| Formula | Space group | Theory | Result |
|---|---|---|---|
| Ti8Mo2CoNi | I4/mmm | r²SCAN | density 6.279 g/cm³; ⟨d_NN⟩ 2.647 Å; unit-cell parameter a 4.392 Å; lattice parameter c 18.98 Å; mean distance d_avg of the 8 nearest atoms from the Co site 2.619 Å |
| Tb2Ta3Si4 | P21/c | r²SCAN | density 10.08 g/cm³; energy above the convex hull of competing phases -45 meV/atom; Fermi-level density of states 0.42 per eV per atom |